{"compound": "HfN(100) (Fm-3m) grown on RbI(100) (Fm-3m)", "method": "r²SCAN+rVV10", "remark": "this method failed a lab check: work of separation", "ideal work of separation [J m⁻²]": 0.382}
{"compound": "P6/mmm TaB2(10-11) on Pbcn AlTaO4(001)", "method": "r²SCAN+rVV10", "remark": "this method failed a lab check: work of separation", "ideal work of separation [J m⁻²]": 1.07}
{"compound": "Os(10-10) (P6_3/mmc) grown on TiN(100) (Fm-3m)", "method": "r²SCAN+rVV10", "ideal work of separation [J m⁻²]": 3.13, "smallest cross-interface atomic separation [Å]": 2.14, "work function difference (Os minus TiN) [eV]": 2.33}
{"compound": "Rh(111) on a WO3(−101) substrate", "method": "r²SCAN+rVV10", "remark": "this method failed a lab check: a work of adhesion's change between two substrates", "ideal work of separation [J m⁻²]": 0.74, "effective work of adhesion min(W_sep, 2γ_metal) [J m⁻²]": 0.74, "wetting angle [°]": 136}
{"compound": "YMg(110) (Pm-3m) grown on HfRu(110) (Pm-3m)", "method": "r²SCAN+rVV10", "ideal work of separation [J m⁻²]": 3.07, "smallest cross-interface atomic separation [Å]": 2.82, "work function difference (YMg minus HfRu) [eV]": -0.70}
{"compound": "KBr(100) (Fm-3m) grown on HfO2(100) (Pca2_1)", "method": "r²SCAN+rVV10", "ideal work of separation [J m⁻²]": 0.372, "smallest cross-interface atomic separation [Å]": 2.75, "potential step due to the interface dipole [eV]": -1.31}
{"compound": "Ga2O3(01-12) (R-3c) grown on Sr3V2O8(0001) (R-3m)", "method": "r²SCAN+rVV10", "ideal work of separation [J m⁻²]": 1.22, "smallest cross-interface atomic separation [Å]": 1.94, "potential step due to the interface dipole [eV]": 3.19}
{"compound": "Ba3SnO(100) (Pm-3m) grown on NbRh3(100) (Pm-3m), lattice match 2", "method": "r²SCAN+rVV10", "ideal work of separation [J m⁻²]": 2.57, "smallest cross-interface atomic separation [Å]": 2.79, "work function difference (Ba3SnO minus NbRh3) [eV]": -1.65}